r2SCAN+D4 predicts that SOCl2·H2O [P21] has a volume of the unit cell of 238.8 Å³ and a number of formula units Z of 2. HSE06 hybrid DFT gives PdPtOCl₂ [C2/c] a volume of the unit cell (Z = 4) of 411.4 Å³.